Computed values

With r²SCAN with HSE06's shift, we obtain for amorphous Se38Ge31Sb31 (remark: a learned potential made the glass) a refractive index at 1550 nm of 4.380.
With r²SCAN with HSE06's shift, we obtain for amorphous Se63Si23Ge14 (remark: a learned potential made the glass) a refractive index at 1550 nm of 2.287.